According to DFT-r2SCAN, SrPd2Si2 [P4/nmm] has a computed E_gap of 0.00 eV.
At the DFT-r2SCAN level, C1 Pd1 Ti2 [P6₃/mmc] shows an average Ti Bader charge of 1.55 e, an average Pd Bader charge of -1.09 e and an average C Bader charge of -2.00 e.